First-principles data

r2SCAN predicts that AuAlSi2As4 (I-4) (temperature: 300) has a κL along the highest-κ direction at room temperature (r2SCAN, BTE) of 5.91 W/(m K), an isotopically pure average lattice thermal conductivity at room temperature (r2SCAN, BTE) of 5.50 W/(m K), a four-phonon scattering rate of heat-carrying phonons normalized to their total rate at room temperature (Boltzmann equation, r2SCAN functional) of 16.1 %, a phonon MFP at 50% of cumulative κL at room temperature from the Boltzmann transport equation with r2SCAN of 33.9 nm, a r2SCAN phonon thermal conductivity in the a direction at room temperature from Boltzmann transport theory of 5.91 W/(m K) and a b-axis κl at room temperature obtained by solving the BTE with the r²SCAN functional of 5.91 W/(m K).

r²SCAN+rVV10 predicts that Fm-3m Co2MnSi(111) on P63/mmc AuSn(0001) has a work of separation of 3.01 J/m², a shortest nearest-neighbor distance across the interface of 2.49 Å and a contact potential Vc of -0.938 eV.

r²SCAN+U gives NaGa2UI8 (sodium gallium uranium iodide) (P2/m, monoclinic) an EFG tensor eigenvalue Vzz for Na of 0.20 ×10²¹ V/m², an EFG asymmetry parameter η at the Na site of 0.29, an unsigned quadrupole coupling constant (QCC) of Na of 0.512 MHz, a highest zero-field quadrupole resonance frequency of the Na nuclei of 0.260 MHz, an EFG tensor eigenvalue Vzz for Ga of 3.21 ×10²¹ V/m² and an EFG asymmetry parameter η at the Ga site of 0.38.

PBEsol predicts that WSi (tungsten silicide) (P213, cubic) has a cell volume per atom of 14.2 Å^3/atom.